DFT results

SiTe (Cmc2$_{1}$), ε_[001] = +0.75%, uniaxial by r²SCAN+rVV10 -> average strain perpendicular to the loading direction -0.084 %